{"compound": "TiPt5Si", "space_group": "P4/mmm", "method": "r²SCAN, harmonic", "upper bound over lower bound of the lowest forbidden phonon frequency range (DFT-r2SCAN, 1 if there is none)": 1.27, "zero-point energy (ZPE) calculated with r2SCAN [meV per atom]": 31.0, "lattice vibrational entropy (r2SCAN, T = 298 K) [J/(mol K)]": 239.4}
{"compound": "Li2Ge2(AsO6)(AsO4)", "space_group": "R3", "method": "r²SCAN, harmonic", "upper bound over lower bound of the lowest forbidden phonon frequency range (DFT-r2SCAN, 1 if there is none)": 1.01, "zero-point energy (ZPE) calculated with r2SCAN [meV per atom]": 81.5, "lattice vibrational entropy (r2SCAN, T = 298 K) [J/(mol K)]": 245}
{"compound": "TaO(AsO4)", "space_group": "C2", "method": "r²SCAN, harmonic", "upper bound over lower bound of the lowest forbidden phonon frequency range (DFT-r2SCAN, 1 if there is none)": 1.03, "zero-point energy (ZPE) calculated with r2SCAN [meV per atom]": 76.8, "lattice vibrational entropy (r2SCAN, T = 298 K) [J/(mol K)]": 128.8}
{"compound": "Be2TeSe", "space_group": "I-42d", "method": "r²SCAN, harmonic", "upper bound over lower bound of the lowest forbidden phonon frequency range (DFT-r2SCAN, 1 if there is none)": 2.13, "zero-point energy (ZPE) calculated with r2SCAN [meV per atom]": 55.7, "lattice vibrational entropy (r2SCAN, T = 298 K) [J/(mol K)]": 95.6}
{"compound": "Y2Sn3Sb", "space_group": "Amm2", "system": "element: Sn", "method": "r²SCAN+rVV10, harmonic", "upper bound over lower bound of the lowest forbidden phonon frequency range (DFT-r2SCAN, 1 if there is none)": 1, "zero-point energy (ZPE) calculated with r2SCAN [meV per atom]": 21.3, "lattice vibrational entropy (r2SCAN, T = 298 K) [J/(mol K)]": 250.2, "average vibrational frequency of Sn (r2SCAN) [cm^-1]": 103, "mean force constant of Sn (r2SCAN) [N/m]": 82, "1D u_rms(Sn) at 0 K (r2SCAN) [Å]": 0.04}
{"compound": "SrGe2 (strontium digermanide)", "space_group": "P-3m1", "method": "r²SCAN, harmonic", "upper bound over lower bound of the lowest forbidden phonon frequency range (DFT-r2SCAN, 1 if there is none)": 1.17, "zero-point energy (ZPE) calculated with r2SCAN [meV per atom]": 25.6, "lattice vibrational entropy (r2SCAN, T = 298 K) [J/(mol K)]": 114.6}
{"compound": "Rb3W2Si2N8", "space_group": "P-4m2", "method": "r²SCAN, harmonic", "upper bound over lower bound of the lowest forbidden phonon frequency range (DFT-r2SCAN, 1 if there is none)": 1.22, "zero-point energy (ZPE) calculated with r2SCAN [meV per atom]": 71.8, "lattice vibrational entropy (r2SCAN, T = 298 K) [J/(mol K)]": 381}
{"compound": "ZnTi4N3", "space_group": "Cmcm", "method": "r²SCAN, harmonic", "upper bound over lower bound of the lowest forbidden phonon frequency range (DFT-r2SCAN, 1 if there is none)": 1.36, "zero-point energy (ZPE) calculated with r2SCAN [meV per atom]": 65.9, "lattice vibrational entropy (r2SCAN, T = 298 K) [J/(mol K)]": 145.6, "harmonic ρc_v(298 K) from r2SCAN [MJ/(m³·K)]": 2.893}
{"compound": "Ca2Sb2O7 (calcium pyroantimonate)", "space_group": "Imma", "method": "r²SCAN+rVV10, harmonic", "upper bound over lower bound of the lowest forbidden phonon frequency range (DFT-r2SCAN, 1 if there is none)": 1.03, "zero-point energy (ZPE) calculated with r2SCAN [meV per atom]": 68.8, "lattice vibrational entropy (r2SCAN, T = 298 K) [J/(mol K)]": 207}
{"compound": "AgScSe2", "space_group": "R3m", "system": "element: Ag", "method": "r²SCAN+rVV10, harmonic", "upper bound over lower bound of the lowest forbidden phonon frequency range (DFT-r2SCAN, 1 if there is none)": 1, "zero-point energy (ZPE) calculated with r2SCAN [meV per atom]": 25.8, "lattice vibrational entropy (r2SCAN, T = 298 K) [J/(mol K)]": 161.2, "average vibrational frequency of Ag (r2SCAN) [cm^-1]": 68, "mean force constant of Ag (r2SCAN) [N/m]": 47, "1D u_rms(Ag) at 0 K (r2SCAN) [Å]": 0.0587}
{"compound": "ScO", "space_group": "Pmmn", "method": "r²SCAN, harmonic", "upper bound over lower bound of the lowest forbidden phonon frequency range (DFT-r2SCAN, 1 if there is none)": 1, "zero-point energy (ZPE) calculated with r2SCAN [meV per atom]": 59.2, "lattice vibrational entropy (r2SCAN, T = 298 K) [J/(mol K)]": 38.4}
{"compound": "PdAl2", "space_group": "Fm-3m", "method": "r²SCAN, harmonic", "upper bound over lower bound of the lowest forbidden phonon frequency range (DFT-r2SCAN, 1 if there is none)": 1.19, "zero-point energy (ZPE) calculated with r2SCAN [meV per atom]": 38.5, "lattice vibrational entropy (r2SCAN, T = 298 K) [J/(mol K)]": 85.2}
{"compound": "wurtz-stannite Ag2CdGeS4", "method": "r²SCAN, harmonic", "upper bound over lower bound of the lowest forbidden phonon frequency range (DFT-r2SCAN, 1 if there is none)": 1.19, "zero-point energy (ZPE) calculated with r2SCAN [meV per atom]": 33.5, "lattice vibrational entropy (r2SCAN, T = 298 K) [J/(mol K)]": 295.2}
{"compound": "orthorhombic sodium tantalum oxide (NaTaO3)", "space_group": "Pnma", "system": "element: Na", "method": "r²SCAN, harmonic", "upper bound over lower bound of the lowest forbidden phonon frequency range (DFT-r2SCAN, 1 if there is none)": 1.09, "zero-point energy (ZPE) calculated with r2SCAN [meV per atom]": 60.6, "lattice vibrational entropy (r2SCAN, T = 298 K) [J/(mol K)]": 110.0, "average vibrational frequency of Na (r2SCAN) [cm^-1]": 176, "mean force constant of Na (r2SCAN) [N/m]": 46, "1D u_rms(Na) at 0 K (r2SCAN) [Å]": 0.0674}
{"compound": "MnBe2As2", "space_group": "P-3m1", "method": "r²SCAN, harmonic", "upper bound over lower bound of the lowest forbidden phonon frequency range (DFT-r2SCAN, 1 if there is none)": 1.59, "zero-point energy (ZPE) calculated with r2SCAN [meV per atom]": 46.3, "lattice vibrational entropy (r2SCAN, T = 298 K) [J/(mol K)]": 136.5}
{"compound": "Ga2GeO5", "space_group": "Pnnm", "method": "r²SCAN, harmonic", "upper bound over lower bound of the lowest forbidden phonon frequency range (DFT-r2SCAN, 1 if there is none)": 1.04, "zero-point energy (ZPE) calculated with r2SCAN [meV per atom]": 75.5, "lattice vibrational entropy (r2SCAN, T = 298 K) [J/(mol K)]": 140.8}
{"compound": "Sc3TiN4", "space_group": "Pm-3m", "system": "element: Ti", "method": "r²SCAN, harmonic", "upper bound over lower bound of the lowest forbidden phonon frequency range (DFT-r2SCAN, 1 if there is none)": 1, "zero-point energy (ZPE) calculated with r2SCAN [meV per atom]": 72.3, "lattice vibrational entropy (r2SCAN, T = 298 K) [J/(mol K)]": 120.0, "average vibrational frequency of Ti (r2SCAN) [cm^-1]": 224, "mean force constant of Ti (r2SCAN) [N/m]": 165, "1D u_rms(Ti) at 0 K (r2SCAN) [Å]": 0.0421}
{"compound": "ScRhP", "space_group": "P-62m", "method": "r²SCAN, harmonic", "upper bound over lower bound of the lowest forbidden phonon frequency range (DFT-r2SCAN, 1 if there is none)": 1.09, "zero-point energy (ZPE) calculated with r2SCAN [meV per atom]": 40.2, "lattice vibrational entropy (r2SCAN, T = 298 K) [J/(mol K)]": 83.4}
{"compound": "Y3InO6", "space_group": "R-3", "method": "r²SCAN, harmonic", "upper bound over lower bound of the lowest forbidden phonon frequency range (DFT-r2SCAN, 1 if there is none)": 1.02, "zero-point energy (ZPE) calculated with r2SCAN [meV per atom]": 59.4, "lattice vibrational entropy (r2SCAN, T = 298 K) [J/(mol K)]": 202}
{"compound": "tetragonal zircon bismuth orthovanadate (BiVO4)", "space_group": "I41/amd", "method": "r²SCAN, harmonic", "upper bound over lower bound of the lowest forbidden phonon frequency range (DFT-r2SCAN, 1 if there is none)": 1.61, "zero-point energy (ZPE) calculated with r2SCAN [meV per atom]": 63.5, "lattice vibrational entropy (r2SCAN, T = 298 K) [J/(mol K)]": 147.6}
{"compound": "Cs2Te3", "space_group": "Cmc21", "method": "r²SCAN, harmonic", "upper bound over lower bound of the lowest forbidden phonon frequency range (DFT-r2SCAN, 1 if there is none)": 1.65, "zero-point energy (ZPE) calculated with r2SCAN [meV per atom]": 12.5, "lattice vibrational entropy (r2SCAN, T = 298 K) [J/(mol K)]": 286.5}
{"compound": "Ag2HgGeTeS3", "space_group": "P1", "system": "element: Ge", "method": "r²SCAN+rVV10, harmonic", "upper bound over lower bound of the lowest forbidden phonon frequency range (DFT-r2SCAN, 1 if there is none)": 1.08, "zero-point energy (ZPE) calculated with r2SCAN [meV per atom]": 28.7, "lattice vibrational entropy (r2SCAN, T = 298 K) [J/(mol K)]": 330.4, "average vibrational frequency of Ge (r2SCAN) [cm^-1]": 196, "mean force constant of Ge (r2SCAN) [N/m]": 217, "1D u_rms(Ge) at 0 K (r2SCAN) [Å]": 0.0435}
{"compound": "Zr14N19", "space_group": "C2/m", "method": "r²SCAN, harmonic", "upper bound over lower bound of the lowest forbidden phonon frequency range (DFT-r2SCAN, 1 if there is none)": 1, "zero-point energy (ZPE) calculated with r2SCAN [meV per atom]": 68.0, "lattice vibrational entropy (r2SCAN, T = 298 K) [J/(mol K)]": 594}
{"compound": "Ir2Sn3", "space_group": "P63/mmc", "method": "r²SCAN, harmonic", "upper bound over lower bound of the lowest forbidden phonon frequency range (DFT-r2SCAN, 1 if there is none)": 1, "zero-point energy (ZPE) calculated with r2SCAN [meV per atom]": 23.5, "lattice vibrational entropy (r2SCAN, T = 298 K) [J/(mol K)]": 198.5}